Calculated properties

hybrid DFT (HSE06) gives Li3NbO8 [I-42m] a calculated energy band gap of 4.6 eV.